Simulation summary

CdCo3O4 (Pm-3m) | GGA-PBEsol (remark: not the ground state) | magnetic moment: 8.91 μB per formula unit
Au2 Fe1 Mn1 (Pmmm) | GGA-PBE | magnetic moment: 0.00 μB per formula unit
Cd1 Cs1 F6 Mo1 (Imma) | r2SCAN+U | magnetic moment: 0.00 μB per formula unit
σ-Ni2P2O7 (P21/c) | PBE+U (remark: not the ground state) | magnetic moment: 4.00 μB per formula unit
Ge1 S3 Se1 (Pna2₁) | r2SCAN+rVV10 | magnetic moment: 0.00 μB per formula unit
Gd2CS (R-3m) | GGA-PBE | magnetic moment: 0.00 μB per formula unit
B1 Ca2 Cl1 N2 (R3̄m) | GGA-PBEsol | magnetic moment: 0.00 μB per formula unit
Pb5Hg2Br10 (Amm2) | r2SCAN+rVV10 | magnetic moment: 0.00 μB per formula unit
CaCo2O4 (I41/a) | r2SCAN+U+rVV10 | magnetic moment: 0.00 μB per formula unit
manganese difluoride (Pbca) | r2SCAN+U | magnetic moment: 0.00 μB per formula unit
As2 Ni1 O6 (P3̄1m) | r2SCAN+rVV10 (remark: other calculations of this phase find no net moment) | magnetic moment: 2.00 μB per formula unit
Cu2 Ga1 In1 S4 (I4̄2m) | HSE | magnetic moment: 0.00 μB per formula unit
Ni4 Rh3 (I4/mmm) | DFT-LDA | magnetic moment: 3.12 μB per formula unit
TlCr2F7 (C2/m) | r2SCAN+rVV10 | magnetic moment: 0.00 μB per formula unit
Co1 Cu5 (Pm) | GGA-PBEsol (remark: another spin order may be lower) | magnetic moment: 1.40 μB per formula unit
Ce1 Cl2 Ge1 Y1 (P3m1) | r2SCAN+rVV10 | magnetic moment: 0.00 μB per formula unit